2H-aluminum phosphide | HSE06 | theoretical band gap 2.71 eV [expt.: AlP (F-43m): band gap 2.45 eV (300 K)]
Ru2Ge3 [P-4c2], on the r2SCAN structure | PBE0 | theoretical band gap 1.41 eV [expt.: band gap 0.34 eV (high-temperature, thermal gap)]
Au2Al2SSe3 [C2] | r²SCAN | theoretical band gap 2.28 eV
Ta5MnRu4 [P4/mmm] | r²SCAN | theoretical band gap 0.00 eV
WSiO5 [P4/n] | r2SCAN+U | theoretical band gap 3.69 eV
BaSrAg2Te2F2 [P4mm] | HSE06 | theoretical band gap 2.29 eV
NaMg2RuH7 [P63/mmc] | HSE06 | theoretical band gap 4.53 eV
wurtzite boron phosphide [P63mc] | rSCAN | theoretical band gap 1.20 eV [expt.: BP (F-43m): band gap 2.0 eV (298 K)]
zinc metasilicate [P-1] | HSE06 | theoretical band gap 5.07 eV
CsTi2O4F [Pna21] | HSE06 | theoretical band gap 4.54 eV
NaAlSe2 [C2] | r²SCAN | theoretical band gap 3.27 eV
Sc5CuSe6S2 [R3m], +1% biaxial strain in (0001), no Poisson relaxation | N12-SX | theoretical band gap 1.91 eV
Cu6TiGeS8 [F-43m] | HSE06 | theoretical band gap 0.00 eV
Cd2MgSeTe2 [P3m1] | HSE12 | theoretical band gap 1.66 eV
ordered TaIn0.5Al0.5 [I-4m2], using the Zr2InAl cell parameters | SCAN | theoretical band gap 0.00 eV
cubic cadmium selenide [F-43m] | HSE06 | theoretical band gap 1.52 eV [expt.: band gap 1.7 eV (zincblende, 300 K)]
6H-PbI2 [P3m1] | HSE06 | theoretical band gap 2.94 eV [expt.: PbI2 (P-3m1): band gap 2.32 eV (298 K, direct)]
lanthanum(III) selenide [P-3m1] | HSE06 | theoretical band gap 2.57 eV [expt.: La2Se3 (I-43d): band gap 2.3 eV]
PdPtSi [P-62m] | HSE06 | theoretical band gap 0.00 eV
C21H14O5 [P-1] | HSE06 | theoretical band gap 3.07 eV
La3Mn2N6 [I4/mmm] | r²SCAN | theoretical band gap 0.00 eV
LiInHf2S6 [I41/amd] | HSE06 | theoretical band gap 2.26 eV
manganese sulfide [P42/mnm], under 2.5 GPa | HSE06 | theoretical band gap 3.05 eV
AgCo(SeO3)2 [Pna21] | HSE06 | theoretical band gap 2.87 eV